{"compound": "C13H12N2O2", "space_group": "Cc", "method": "hybrid DFT (HSE06)", "calculated least direct gap [eV]": 3.73, "calculated band gap with spin-orbit coupling [eV]": 3.73}